DFT results

[r2SCAN+rVV10] SnNbF6 (I4/m): volume of the unit cell (32 atoms) = 505.6 Å³, volume per atom = 15.80 Å³
[revPBE] tetragonal Sn2LaKO6 (P4/mmm): conventional cell volume (10 atoms) = 145.0 Å³